| Crystal | Symmetry | Method | Theoretical E_g [eV] |
|---|---|---|---|
| KNaMg2Bi2 | P4mm | AM05 | 0.20 |
| intermetallic BaAg2Zn3 | P6/mmm | r2SCAN | 0.00 |